Calculated properties

compound & theory & remark & hole barrier from the lower sheet into the upper [eV] \\
\hline
PtS2/MoSeS van der Waals heterostructure & r²SCAN+rVV10 with HSE06 band edges & this method failed a lab check: barrier for holes & 0.595 \\
MoSeTe/WSTe van der Waals heterostructure & r²SCAN+rVV10 with HSE06 band edges & this method failed a lab check: barrier for holes & 0.362 \\
PdSe2/ZrS2 van der Waals heterostructure & r²SCAN+rVV10 with HSE06 band edges & this method failed a lab check: barrier for holes & -0.909 \\
MoTe2/MoxW1−xS2 (x = 0.5) van der Waals heterostructure & r²SCAN+rVV10 with HSE06 band edges & this method failed a lab check: barrier for holes & -0.924 \\
MoSeS on ZrSe2 & r²SCAN+rVV10 with HSE06 band edges & this method failed a lab check: barrier for holes & 0.319 \\
PtTeS/WS2 van der Waals heterostructure & r²SCAN+rVV10 with HSE06 band edges & this method failed a lab check: barrier for holes & 0.600 \\
PtSSe/SiH van der Waals heterostructure & r²SCAN+rVV10 with HSE06 band edges & this method failed a lab check: barrier for holes & 0.442 \\
MgI2 on ZrSe3 & r²SCAN+rVV10 with HSE06 band edges & this method failed a lab check: barrier for holes & 0.965 \\
LaOI/WSi2N4 van der Waals heterostructure & r²SCAN+rVV10 with HSE06 band edges & this method failed a lab check: barrier for holes & 1.30 \\
Cu2WS4/antimonene van der Waals heterostructure & r²SCAN+rVV10 with HSE06 band edges & this method failed a lab check: barrier for holes & 1.350 \\
MgBr2/SnS van der Waals heterostructure & r²SCAN+rVV10 with HSE06 band edges & this method failed a lab check: barrier for holes & 2.99 \\
CH/MoxW1−xTe2 (x = 0.25) van der Waals heterostructure & r²SCAN+rVV10 with HSE06 band edges & this method failed a lab check: barrier for holes & 0.586 \\
WTeSe/MoxW1−xSe2 (x = 0.25) van der Waals heterostructure & r²SCAN+rVV10 with HSE06 band edges & this method failed a lab check: barrier for holes & 0.045 \\
SnSb2Te4/InSe van der Waals heterostructure & r²SCAN+rVV10 with HSE06 band edges & this method failed a lab check: barrier for holes & -1.427 \\
PtTeSe on PtSe2 & r²SCAN+rVV10 with HSE06 band edges & this method failed a lab check: barrier for holes & -0.276 \\
PtSeTe/GeH van der Waals heterostructure & r²SCAN+rVV10 with HSE06 band edges & this method failed a lab check: barrier for holes & -0.294 \\
antimonene/HgI2 van der Waals heterostructure & r²SCAN+rVV10 with HSE06 band edges & this method failed a lab check: barrier for holes & -1.46 \\
MoO3/BiOBr van der Waals heterostructure & r²SCAN+rVV10 with HSE06 band edges & this method failed a lab check: barrier for holes & 1.74 \\
WSe2 on WS2 & r²SCAN+rVV10 with HSE06 band edges & this method failed a lab check: barrier for holes & -0.601 \\
AlOCl on CdPSe3 & r²SCAN+rVV10 with HSE06 band edges & this method failed a lab check: barrier for holes & 2.69 \\
Mg(OH)2/MoxW1−xS2 (x = 0.5) van der Waals heterostructure & r²SCAN+rVV10 with HSE06 band edges & this method failed a lab check: barrier for holes & -0.367 \\
PtTeSe/MoSSe van der Waals heterostructure & r²SCAN+rVV10 with HSE06 band edges & this method failed a lab check: barrier for holes & -0.00309 \\